Calculated properties

At the r2SCAN level, HoFeC2 (Amm2) shows a cell volume of 96.72 Å³ and a number of atoms in the cell of 8.
According to r2SCAN, rhombohedral ordered In0.125Al0.875 (#166) has a cell volume (hexagonal axes, 24 atoms) of 415.5 Å³.
At the PBEsol level, orthorhombic ZnLiCu2La4Si4 (#44) shows a cell volume (Z = 2) of 511.0 Å³.
At the r2SCAN level, orthorhombic Cs2SiSb2 (#72) shows a cell volume (Z = 4) of 872.0 Å³.
According to r2SCAN, tetragonal RuReVP (#82) has a cell volume of 419.2 Å³ and a number of atoms in the cell of 32.
At the r2SCAN level, cubic HgNaSb (#216) shows a cell volume (Z = 4) of 334.6 Å³ and a volume per atom of 27.88 Å³.
According to AM05, tetragonal TiZrHfSiO8 (#82) has a cell volume (Z = 2) of 243.9 Å³.
At the optPBE-vdW level, orthorhombic BiPbFr (#44) shows a cell volume of 549.3 Å³, a number of atoms in the cell of 12 and a volume per atom of 45.78 Å³.